Computed values

crystal & symmetry & functional & theoretical lowest direct band gap minus fundamental band gap from the optimally tuned hybrid [eV] \\
\hline
PbCu$_2$SiS$_4$ & P3$_1$21, trigonal & an optimally tuned hybrid (PBE-based, with a spin-orbit correction) & 0.25 \\
Cs5AgS2 & P21/c & an optimally tuned hybrid (PBE-based, with a spin-orbit correction) & 0.06 \\